DFT results

[r²SCAN+U] K2NaCrO4 in I-4: magnetic moment = 0.00 μB per formula unit
[r²SCAN] Sc2MnS3 in Immm, no. 71 (remark: not the ground state): magnetic moment = 4.40 μB per formula unit
[HSE06] Sr8Zn15PdO24 in Pm, no. 6: magnetic moment = 0.00 μB per formula unit
[r²SCAN] CaNdO2 in I41/amd (remark: 4f moments left out): magnetic moment = 0.00 μB per formula unit